Calculated properties

Ba2MoO6Os (Fm-3m); r²SCAN+U; magnetic moment 0.00 μB/formula unit
CuLiO2 (R-3m); r²SCAN+U; net moment per formula unit 0.00 μB
La3O12Ti4 (Amm2); r²SCAN+U; magnetic moment per formula unit 1.00 μB
Ti2CoMg (F-43m); HSE06 (remark: doubtful; another spin order may be lower); magnetic moment 1.20 μB per formula unit
BaMnO8P2 (P-3m1); PBE+U; magnetic moment 0.00 μB/formula unit
NpC6 (P4/mmm); HSE06 (remark: not the ground state); net moment per formula unit 0.00 μB
Ru2Sc3Si3 (Cmcm); PBE; magnetic moment 0.00 μB/formula unit
F5VZn (C2/c); HSE06 (remark: other calculations of this phase find no net moment); magnetic moment 2.00 μB/formula unit
AgSTeY (P21); r2SCAN; net magnetic moment per formula unit 0.00 μB
Ba2InS3Se2Y (Cmc21); PBE; total spin moment 0.00 μB/formula unit
Co2GePt2Si (Pm); BLYP (remark: another spin order may be lower); net magnetic moment 1.10 μB/formula unit
CrSe (P63/mmc); PBEsol; net magnetic moment 3.29 μB/formula unit
Al2Cr4Cs3F21 (Cmcm); r²SCAN+rVV10; magnetic moment per formula unit 0.00 μB
Cl8NaPu3 (R-3m); r²SCAN+rVV10; net moment per formula unit 17.00 μB
MgZn2-type Tc2Th; r2SCAN; net moment per formula unit 0.00 μB
K2Zr(BO3)2 (R-3m); HSE06; net magnetic moment 0.00 μB per formula unit
Cd4SSe3 (Pmm2); r²SCAN+rVV10; net moment 0.00 μB per formula unit
In2Pu (Cmmm); PBEsol+SOC (remark: not the ground state); magnetic moment 0.00 μB/formula unit
Tb5ZnTe4 (I4/m); r²SCAN+rVV10 (remark: 4f moments left out); total spin moment per formula unit 0.00 μB
CdGaSbTe (Pmn21); HSE06+D3; total spin moment per formula unit 0.00 μB
AlAsSi (Pmn21); r2SCAN; net moment 0.00 μB/formula unit
Ba2CoO2S2Zn (P3m1); HSEsol (remark: another spin order may be lower); magnetic moment 3.00 μB per formula unit
Fe3Pd (Pmmn); MS-PBEl (remark: another spin order may be lower); net magnetic moment 9.14 μB per formula unit
AlFe3 (Pm-3m); r2SCAN; net moment 7.57 μB/formula unit